Al8ScLa7O24 in Pm-3m was studied in r2SCAN, where its band gap pressure coefficient equals 16.6 meV/GPa, its calculated slope of E_g versus the natural logarithm of volume equals -3.54 eV and its bulk modulus equals 213 GPa. Hole-type charge carriers in TiZrPb2O6 in R3m was studied in r2SCAN + spin-orbit coupling, where its thermopower at 300 K for a doping level of 1e+18 cm⁻³ equals 570 uV/K, its thermopower at 300 K for a doping level of 1e+19 cm⁻³ equals 373 uV/K, its thermopower at 300 K for a doping level of 1e+20 cm⁻³ equals 183 uV/K and its thermopower at 300 K for a doping level of 1e+21 cm⁻³ equals 53 uV/K. Within r2SCAN, Zr3N4 in Cmmm is found to have a total magnetic moment per atom of 0.00 μB/atom. Within SCAN, C20H17ClN2O4 in P1 (at 8 GPa) (remark: doubtful) is found to have an electron effective mass of 3.06 m_e.